Crystal & Symmetry & expt. & Method & Phonon entropy at 50 K [J/(mol K)] & Phonon entropy at 100 K [J/(mol K)] & Phonon entropy at 200 K [J/(mol K)] & Phonon entropy at 298 K [J/(mol K)] & Phonon entropy at 600 K [J/(mol K)] & Phonon entropy at 1000 K [J/(mol K)] \\
\hline
GdMn2O5 & Pbam & - & r2SCAN+U & 6.4 & 28.0 & 83.2 & 135.2 & 253.6 & 350.4 \\
Mg3N2 & R-3c & Mg3N2 (cubic, Ia-3): standard entropy 88 J/(mol K) & r2SCAN meta-GGA & 1.5 & 10.0 & 42.0 & 75.0 & 149.0 & 209.5 \\
wurtzite SiC & - & SiC (phase not stated): standard entropy 3.9 cal/(mol K) (298 K) & r2SCAN meta-GGA & 0.2 & 1.4 & 7.8 & 16.2 & 40.6 & 63.2 \\
pyrochlore Y2Ge2O7 & - & - & r2SCAN meta-GGA & 8 & 36 & 112 & 184 & 345 & 478 \\
herzenbergite (SnS) & - & standard entropy 18.36 cal/(mol K) (herzenbergite, 298.15 K) & r2SCAN+rVV10 & 12.2 & 30.4 & 58.0 & 76.2 & 110.2 & 135.4 \\
LiGaBr4 & P21/c & - & r2SCAN+rVV10 & 50.4 & 111.6 & 196.2 & 252.0 & 354.0 & 429.6 \\
AuAlCr4S8 & F-43m & - & r2SCAN meta-GGA & 29 & 92 & 237 & 350 & 577 & 750 \\
C10H10Br4MnN2 & C2/c & - & r2SCAN+rVV10 & 65 & 162 & 300 & 405 & 662 & 913 \\
SrCuAs & P63/mmc & - & r2SCAN meta-GGA & 12.3 & 41.4 & 85.2 & 113.4 & 164.7 & 202.8 \\
Rb2SnAs2 & Ibam & - & r2SCAN+rVV10 & 51.5 & 111.0 & 187.5 & 235.5 & 321.0 & 384.5 \\
Ba2ZnPN & P21/m & - & r2SCAN+rVV10 & 23.5 & 66.0 & 131.0 & 175.0 & 258.5 & 321.5 \\
Al5O3N3 & Pmm2 & - & r2SCAN meta-GGA & 2 & 16 & 67 & 124 & 268 & 397 \\